{"compound": "Sr3La3YTe8", "space_group": "R-3m", "method": "r2SCAN+rVV10", "4d-projected local density of states at the Fermi level per eV per strontium atom": 0.33, "5d-projected local density of states at the Fermi level per eV per lanthanum atom": 0.98, "4f-projected local density of states at the Fermi level per eV per lanthanum atom": 0.12, "4d-projected local density of states at the Fermi level per eV per yttrium atom": 0.38, "5s-projected local density of states at the Fermi level per eV per tellurium atom": 0.002, "5p-projected local density of states at the Fermi level per eV per tellurium atom": 0.047}
{"compound": "kalsilite (KAlSiO₄)", "space_group": "P6₃", "method": "r2SCAN", "total magnetic moment per atom [μ_B/atom]": 0.00}
{"compound": "BaHf(AsO₄)₂", "space_group": "C2/m", "method": "r2SCAN shifted to the HSE06 gap", "n(0)": 1.72, "ion-clamped dielectric constant": 2.97, "n at 589 nm": 1.74, "long-wavelength Δn": 0.043, "birefringence (λ = 589 nm)": 0.044, "Abbe number V_d": 53}
{"compound": "RbLiSiF₆", "space_group": "P312", "method": "r2SCAN", "electron density-of-states effective mass [m_0]": 0.65, "effective density of states at the conduction band edge at 300 K [cm^-3]": 1.3e+19, "spacing of the two lowest CBs [eV]": 3.11, "valence-band hole effective mass [m_0]": 37, "hole DOS mass m_dh [m_0]": 35, "hole effective density of states (Nv) at 300 K [cm^-3]": 5.1e+21}
{"compound": "Mn₂GeBr₆", "space_group": "P-31m", "system": "P-31m order with 33% unlike pairs", "method": "LDA", "theoretical VBM–CBM gap [eV]": 1.21}
{"compound": "CoCu2Al3", "space_group": "C2/m", "method": "MS-B86bl", "remark": "doubtful: it includes the strain energy of another functional's geometry", "heat of formation [eV atom⁻¹]": -0.36}
{"compound": "Lu3Pd4", "space_group": "R-3", "system": "(4-3-11) surface", "method": "r2SCAN+rVV10", "surface energy [J/m2]": 1.59}
{"compound": "CaLaZn₄", "space_group": "F-43m", "method": "r2SCAN", "NN Zn–Zn separation [Å]": 2.77, "d_NN(La–Zn) [Å]": 3.26, "d_NN(Ca–Zn) [Å]": 3.27}
{"compound": "HfNiSi", "space_group": "F-43m", "system": "temperature: 300", "method": "HSE06", "HSE06 κ_ph(300 K) along the crystallographic c axis from the Peierls–Boltzmann equation [W m-1 K-1]": 36.78}
{"compound": "melt-quenched amorphous Ti₃₃.₃₃O₆₆.₆₇", "system": "Ba substitutional on Ti", "method": "HSE06", "remark": "this method failed its lab check; a learned potential made the glass", "σ[ε(0/-1)] over sites, level referenced to the VBM [eV]": 0.17, "σ[ε(-1/-2)] over sites, level referenced to the VBM [eV]": 0.19, "σ[ε(0/-2)] over sites, level referenced to the VBM [eV]": 0.12}
{"compound": "Sr₃Sc₂O₆", "space_group": "I4/mmm", "system": "O interstitial, in the growth that favours it most", "method": "r2SCAN with HSE06 band edges", "remark": "further charges may be stable", "E_form (E_F at midgap) [eV]": -0.64}
{"compound": "LuMg(100)/WC(10-11) interface", "method": "r2SCAN+rVV10", "work of separation [J/m2]": 4.14, "shortest interatomic distance across the interface [Å]": 2.37, "work function of LuMg minus that of WC [eV]": -0.969}
{"compound": "Ba₃La₃YSe₈", "space_group": "R-3m", "method": "r2SCAN+rVV10", "per-atom electron population of the occupied Ba(5p) states": 6.0, "mean energy of the filled barium 5p states measured from the Fermi level [eV]": -14.35, "per-atom electron population of the occupied La(5d) states": 1.9, "per-atom electron population of the occupied La(4f) states": 0.2, "mean energy of the filled lanthanum 4f states measured from the Fermi level [eV]": -3.20, "per-atom electron population of the occupied Y(4d) states": 1.8}
{"compound": "InN (indium mononitride)", "space_group": "F-43m", "system": "Zr substitutional on In, in equilibrium with the phases into which the crystal would decompose", "method": "r2SCAN with HSE06 band edges", "remark": "further charges may be stable; Its formation energy is below zero at every Fermi level, so either the crystal takes up this defect in bulk, or a competing phase that would limit it isn't listed", "defect formation energy ΔH_D,q (q = +1, E_F = E_V) [eV]": -1.12, "defect formation energy ΔH_D,q (q = 0, E_F = E_V) [eV]": -0.66}
{"compound": "CoTi2S4", "space_group": "C2/m", "method": "HSE06", "average electron effective mass [m_0]": 0.78}
{"compound": "ScZrN", "space_group": "P3m1", "method": "r2SCAN", "μ_0M_s [T]": 0.060, "spin polarisation at the Fermi level [%]": 73}
{"compound": "D019 Ti3In", "space_group": "P63/mmc", "method": "r2SCAN-L", "volume [Å^3/atom]": 18.0}
{"compound": "PbZr(PO4)2", "space_group": "C2/m", "method": "r2SCAN", "volume [Å^3/atom]": 14.2}
{"compound": "PdMn₇", "space_group": "Fm-3m", "system": "-3% biaxial strain in the (001) plane", "method": "r2SCAN", "remark": "doubtful", "volume [Å^3/atom]": 15.3}
{"compound": "ordered AuTe₀.₅S₀.₅", "space_group": "Cm", "method": "r2SCAN+rVV10", "average on-site force constant of Au [N/m]": 138, "average on-site force constant of Te [N/m]": 151, "average on-site force constant of S [N/m]": 141}
{"compound": "Bi₄Ta₂O₁₁(010)", "space_group": "P-1", "system": "terminated by BiO over O", "method": "r2SCAN", "direction-averaged surface stress (tensile positive) [N/m]": 0.5}
{"compound": "silinaite (NaLiSi₂O₅·2H₂O)", "method": "r2SCAN", "average electron effective mass [m_0]": 0.53}
{"compound": "TiNbWZn", "space_group": "P4mm", "method": "r2SCAN", "CIELAB lightness L*": 79, "a* coordinate in CIELAB color space": 2, "CIELAB yellow-blue coordinate b*": 1, "C* value in CIELAB color space": 2}
{"compound": "β-Al1.5Ga0.5O3/β-Al0.5Ga1.5O3 on β-Al1.5Ga0.5O3(001)", "method": "a dielectric-dependent hybrid + SOC", "conduction band offset E_c(β-Al₀.₅Ga₁.₅O₃) − E_c(β-Al₁.₅Ga₀.₅O₃) [eV]": -1.05, "theoretical energy gap of β-Al₁.₅Ga₀.₅O₃ [eV]": 7.04, "theoretical energy gap of β-Al₀.₅Ga₁.₅O₃ [eV]": 5.74}
{"compound": "TiPdZn", "space_group": "P4/nmm", "method": "r2SCAN", "DOS(E_F) [per eV per atom]": 0.52}
{"compound": "Ca₂Ge₃O₈", "space_group": "C2/m", "method": "SevenNet-l3i5 (machine-learned potential)", "bulk modulus B [GPa]": 130}
{"compound": "TlNiP₃O₉", "space_group": "R3", "method": "r2SCAN+U", "volume [Å^3/atom]": 15.3}
{"compound": "Mg3Hf2ZrN6", "space_group": "C2/m", "method": "r2SCAN", "first moment of the normalized magnesium partial phonon density of states [cm^-1]": 286, "first moment of the normalized hafnium partial phonon density of states [cm^-1]": 154, "first moment of the normalized zirconium partial phonon density of states [cm^-1]": 221, "first moment of the normalized nitrogen partial phonon density of states [cm^-1]": 500}
{"compound": "Gd2(CN2)NCl", "space_group": "Cmmm", "method": "r2SCAN", "total magnetic moment per atom [μ_B/atom]": 0.00}
{"compound": "tetragonal strontium tungsten oxide", "system": "-1.5% uniaxial strain along [110]", "method": "r2SCAN", "average electron effective mass [m_0]": 3.08}
{"compound": "K₄Y₃SbSe₈", "space_group": "R-3m", "method": "r2SCAN+rVV10", "volume [Å^3/atom]": 28.6}
{"compound": "Pd₂AgSe₄", "space_group": "I4₁/amd", "system": "In substitutional on Ag, 1 in 4", "method": "rev-vdW-DF2", "remark": "doubtful: it includes the strain energy of another functional's geometry", "ΔE_sub [eV]": -0.57}